Calculated properties

Within phonons at Γ and the response to a field (r2SCAN), tetragonal Cu2AuVSe4 (P-42c, no. 112) is found to have a total (electronic + ionic) dielectric constant passed to AMSET of 8.7 and an effective polar optical phonon energy ħω_po of 18 meV.

trigonal Cd3Te2S (P3m1, no. 156) was studied in phonons at Γ and the response to a field (r2SCAN+rVV10), where its total (electronic + ionic) dielectric constant passed to AMSET equals 10.6 and its effective polar optical phonon energy ħω_po equals 25 meV.

monoclinic Cu2MoO4 (P2/c, no. 13) (temperature: 900, bands: hse06, carriers: electrons, doping: 19) was studied in phonons at Γ and the response to a field (r2SCAN+U), where its total (electronic + ionic) dielectric constant passed to AMSET equals 11.9 and its effective polar optical phonon energy ħω_po equals 51 meV.